Task: estimate the HSEsol result for the rubidium silver niobium sulfide Rb2AgNbS4 [Fddd, no. 70].
Answer: volume of the unit cell 1867 Å³ and number of formula units Z 8

Task: estimate the GGA-PBE result for BaCr(BO3)(CO3) [R3c, no. 161].
Answer: unit cell volume (hexagonal axes) 747.0 Å³ and number of atoms in the cell 60

Task: estimate the vdW-DF3-opt1 result for the lanthanum yttrium iron carbide LaY3Fe4C4 [I4mm, no. 107].
Answer: conventional cell volume 358.7 Å³ and number of formula units Z 2

Q: What does r²SCAN give for Sr2CuO2F2 [I4/mmm]?
A: The unit cell volume (Z = 2) is 200.6 Å³.

Task: estimate the AM05 result for rock-salt ZrC [Fm-3m].
Answer: cell volume V 101.6 Å³ and number of formula units Z 4

Q: What does r²SCAN give for Na2GaBO4 [Pc, no. 7]?
A: The conventional cell volume is 171.4 Å³, the number of formula units Z is 2 and the volume per atom is 10.71 Å³.

Task: estimate the r²SCAN result for intermetallic MnCo5Ga6 [Immm, no. 71].
Answer: conventional cell volume (24 atoms) 289.2 Å³

Task: estimate the r²SCAN result for the nickel hydride Ni4H [Pm-3m, no. 221].
Answer: cell volume 44.30 Å³ and number of atoms in the cell 5

Task: estimate the SevenNet-0 (machine-learned potential) result for the tungsten titanium silicide WTiSi2 [Pmc21, no. 26].
Answer: unit cell volume (Z = 2) 116.1 Å³

Q: What does r2SCAN+rVV10 give for Ca2BiBr [R-3m]?
A: The conventional cell volume (hexagonal axes, Z = 3) is 386.6 Å³.

Q: What does r²SCAN give for SrAg2As2O7 [P1, no. 1]?
A: The unit-cell volume is 178.8 Å³, the number of atoms in the cell is 12 and the volume per atom is 14.90 Å³.

Q: What does GGA-PBEsol give for ordered Ta0.5Nb0.5S4 [P422, no. 89]?
A: The volume of the conventional unit cell is 183.9 Å³ and the number of atoms in the cell is 10.

Q: What does r²SCAN give for FeCrO3 [R3c]?
A: The unit cell volume (hexagonal axes) is 293.7 Å³ and the number of atoms in the cell is 30.

Q: What does BLYP give for CdI2-type HfTe2 (remark: it relaxed far from the starting structure)?
A: The unit cell volume is 181.2 Å³, the number of formula units Z is 1 and the volume per atom is 60.41 Å³.

Task: estimate the DFT-LDA result for InB2N3 [P63/mcm, no. 193].
Answer: conventional cell volume (Z = 2) 142.8 Å³

Task: estimate the r2SCAN+rVV10 result for double perovskite Na2LiAlH6.
Answer: unit-cell volume (Z = 4) 383.6 Å³

Q: What does GGA-PBEsol give for the samarium nickel antimonide SmNi4Sb [Cmmm, no. 65]?
A: The volume of the conventional unit cell is 179.5 Å³ and the number of atoms in the cell is 12.

Task: estimate the HSE06+D3 result for C10H10O2S2 [C2/c].
Answer: volume of the unit cell (Z = 4) 1012 Å³

Task: estimate the PBE+D3(BJ) result for AuAlSSe [R3m, no. 160] (remark: doubtful).
Answer: cell volume (hexagonal axes) 278.9 Å³, number of formula units Z 3 and volume per atom 23.24 Å³

Q: What does GGA-PBE give for intermetallic CaLu2ZrCu4 [R-3m, no. 166]?
A: The cell volume (hexagonal axes, 24 atoms) is 472.0 Å³.

Task: estimate the SevenNet-l3i5 (machine-learned potential) result for β-Si3N4.
Answer: conventional cell volume 148.6 Å³, number of atoms in the cell 14 and volume per atom 10.61 Å³

Task: estimate the PET-OMat-S+D3(BJ) (machine-learned potential) result for NaMgF3 [Pnma].
Answer: volume of the unit cell 227.7 Å³ and number of atoms in the cell 20

Task: estimate the GGA-PBE result for ordered CdTe0.5Se0.5 [P-4m2, no. 115].
Answer: volume of the conventional unit cell 130.5 Å³ and number of atoms in the cell 4

Task: estimate the r²SCAN result for the molybdenum cobalt silicide Mo6Co16Si7 [Fm-3m, no. 225].
Answer: unit cell volume 1334 Å³ and number of atoms in the cell 116

Q: What does vdW-DF-C09 give for Hf2ZrS3Se3 [Cm]?
A: The cell volume (18 atoms) is 414.9 Å³.

Task: estimate the PET-OMAD-S+D3(BJ) (machine-learned potential) result for GeSc2TiO6 [R3].
Answer: volume of the conventional unit cell (hexagonal axes, Z = 3) 343.2 Å³

Task: estimate the optB88-vdW result for face-centered cubic Rh.
Answer: unit cell volume 56.91 Å³ and number of atoms in the cell 4

Q: What does GGA-PBE give for L12 Pd3Sn [Pm-3m]?
A: The cell volume is 65.89 Å³, the number of atoms in the cell is 4 and the volume per atom is 16.47 Å³.

Q: What does r2SCAN+rVV10 give for the hafnium zirconium nitride HfZr2N [Cmc21, no. 36]?
A: The volume of the unit cell is 284.0 Å³ and the number of atoms in the cell is 16.

Task: estimate the GGA-PBEsol result for the iron cobalt magnesium carbide Fe3Co3Mg2C2 [P4mm, no. 99].
Answer: unit-cell volume (10 atoms) 105.7 Å³ and volume per atom 10.57 Å³

Q: What does GGA-PBE give for Ga4PAsSb2 [P1, no. 1]?
A: The unit cell volume is 415.3 Å³, the number of formula units Z is 2 and the volume per atom is 25.96 Å³.

Q: What does rev-vdW-DF2 give for the niobium selenide NbSe2 [R3m, no. 160]?
A: The volume of the conventional unit cell (hexagonal axes, 18 atoms) is 387.3 Å³ and the volume per atom is 21.52 Å³.